Calculated properties

Hf3MoCN3 [Pm-3m]; PBEsol+DMFT; electronic specific heat coefficient Cel/T: 21.120 mJ/(mol K²)
MgMnVF6 [P4_2nm]; r2SCAN+U; heat capacity at constant volume (50 K): 27.9 J/(mol K); heat capacity at constant volume (100 K): 83.7 J/(mol K); heat capacity at constant volume (200 K): 157.5 J/(mol K); heat capacity at constant volume (298 K): 189.0 J/(mol K); heat capacity at constant volume (600 K): 214.2 J/(mol K); heat capacity at constant volume (1000 K): 220.5 J/(mol K)
amorphous Sn44In39Ga17 oxide; r2SCAN+rVV10 (remark: a learned potential made the glass); phonon entropy Sph (T = 300 K): 2.48 k_B per atom; zero-point vibrational energy (ZPVE): 66.2 meV/atom
Ir3Bi2S2 [C2/m]; r2SCAN meta-GGA; formation energy relative to the convex hull: 126 meV/atom; E_coh: 4.72 eV per atom; DOS at the Fermi level: 0.34 per eV per atom; bare electronic specific heat coefficient γ: 5.53 mJ/(mol K²); density: 11.98 g/cm³; DFT+SOC formation energy: -0.101 eV per atom
ScHfInN [P-6m2]; r2SCAN, quasi-harmonic to first order, at constant pressure, with the electrons' part, if any; r2SCAN isobaric heat capacity at 300 K: 88.0 J/(mol K)
Li2Ni5TiO8 [Immm]; harmonic phonons (r2SCAN, with PBEsol+U's Born charges); r2SCAN ratio of the top to the bottom of the first phonon gap (1 if gapless): 1; phonon zero-point energy computed with the r2SCAN functional: 62.9 meV/atom; harmonic vibrational entropy at 298 K from r2SCAN: 286 J/(mol K); molar heat capacity at constant volume at 298 K (harmonic, r²SCAN): 315 J/(mol K); volumetric lattice heat capacity CV/V at 298 K from r2SCAN harmonic phonons: 3.68 MJ/(m³·K)
V12Cu3Ga4AlN4 [R3]; r2SCAN, harmonic; r2SCAN ratio of the top to the bottom of the first phonon gap (1 if gapless): 1.06; phonon zero-point energy computed with the r2SCAN functional: 55.0 meV/atom; harmonic vibrational entropy at 298 K from r2SCAN: 506 J/(mol K)
La2Pd4InAs3 [P-4m2]; r2SCAN meta-GGA; formation energy relative to the convex hull: 77 meV/atom; E_coh: 4.50 eV per atom; DOS at the Fermi level: 0.37 per eV per atom; bare electronic specific heat coefficient γ: 8.8 mJ/(mol K²); density: 8.55 g/cm³